| Compound | Space group | System | Theory | Median free path of the heat carriers [nm] | Median group velocity of heat-carrying phonons [km s⁻¹] | κ-weighted median phonon relaxation time [ps] |
|---|---|---|---|---|---|---|
| VSnCrO6 | No. 102 | 300 K | r2SCAN+U | 29 | 3.9 | 6.7 |